Simulation summary

Compound & Symmetry & Method & Result \\
\hline
orthorhombic RuAl$_7$ & Cmmm & r²SCAN & cell volume (16 atoms) 239.6 Å³ \\
tetragonal NaLi$_2$CrO$_4$ & I$\bar{4}$2m & r²SCAN & cell volume 179.5 Å³; number of atoms in the cell 16 \\
monoclinic Mg$_2$Te$_3$O & P2$_1$ & LDA & volume of the conventional unit cell (12 atoms) 299.1 Å³ \\
SrZn2Sn2 & P21/m & r²SCAN & cell volume V 243.0 Å³; number of atoms in the cell 10 \\
rhombohedral CaAu$_4$Sb$_2$ & R$\bar{3}$m & SOGGA & cell volume (hexagonal axes, Z = 3) 441.7 Å³; volume per atom 21.03 Å³ \\
hexagonal GeSe (germanium(II) selenide) & P6$_3$mc & r2SCAN+rVV10 & volume of the conventional unit cell (4 atoms) 122.9 Å³; volume per atom 30.72 Å³ \\
SrCaZnAs2 & Cmc21 & PET-MAD-S 1.6 (machine-learned potential) & cell volume 499.5 Å³; number of atoms in the cell 20; volume per atom 24.98 Å³ \\
cubic RbAu (rubidium auride) & Fm$\bar{3}$m & r²SCAN & unit cell volume (8 atoms) 337.4 Å³ \\
ZnSnO3 & R32 & rigid-ion Morse (force field) & volume of the unit cell (hexagonal axes) 334.3 Å³; number of formula units Z 6 \\
LaAsO4 & I41/a & WC & volume of the unit cell 319.0 Å³; number of atoms in the cell 24 \\
orthorhombic LaPd & Cmcm & MACE-MPA-0 (machine-learned potential) & conventional cell volume 208.0 Å³; number of atoms in the cell 8 \\
cubic Zr$_8$Fe$_4$B & Fd$\bar{3}$m & GGA-PBEsol & cell volume V (104 atoms) 1766 Å³ \\
Ti3Ge5As & C2 & r2SCAN+SOC & unit cell volume (18 atoms) 283.9 Å³; volume per atom 15.77 Å³ \\
tetragonal Ti$_8$N$_5$ & P$\bar{4}$m2 & PET-OMat-S (machine-learned potential) & cell volume V (13 atoms) 152.0 Å³ \\
Zr2VWCo2Si4 & C222 & SevenNet-0 (machine-learned potential) & cell volume V 297.1 Å³; number of atoms in the cell 20 \\
B2 TiCo & Pm-3m & EAM (force field) & volume of the conventional unit cell (Z = 1) 28.36 Å³; volume per atom 14.18 Å³ \\
orthorhombic HfPd & Cmcm & r²SCAN & unit cell volume 147.8 Å³; number of atoms in the cell 8 \\
orthorhombic LaNiSi & Fdd2 & MACE-MPA-0 (machine-learned potential) & volume of the unit cell (24 atoms) 493.0 Å³ \\
hexagonal WSTe & P$\bar{6}$m2 & PBE+D3(BJ) & unit cell volume 123.2 Å³; number of atoms in the cell 6 \\
orthorhombic V$_{12}$Ga$_3$As & Pmmm & r²SCAN & conventional cell volume (16 atoms) 215.4 Å³ \\
rhombohedral Sc$_2$NbWC$_3$H & R3m & r²SCAN & unit cell volume (hexagonal axes) 273.1 Å³; number of formula units Z 3; volume per atom 11.38 Å³ \\
monoclinic ordered Cu$_2$ZnSnSe$_{0.5}$S$_{1.5}$Te$_2$ & Cm & r²SCAN & unit cell volume (32 atoms) 782.9 Å³ \\
trigonal HfMo$_3$Ga$_2$C$_2$ & P3m1 & r²SCAN & cell volume V (8 atoms) 111.0 Å³ \\
rhombohedral (H$_3$O)$_2$Sr(SO$_4$)$_2$ & R$\bar{3}$c & r2SCAN+rVV10 & unit-cell volume (hexagonal axes) 1097 Å³; number of atoms in the cell 114; volume per atom 9.620 Å³ \\